First-principles data

| compound | space group | functional | remark | net moment m per formula unit [Bohr magnetons] |
|---|---|---|---|---|
| Heusler Co2FeGa | - | HSE06+D3 | - | 5.58 |
| Mo2CrPdN (molybdenum chromium palladium nitride) | P4/mmm | OFR2 | another spin order may be lower | 1.23 |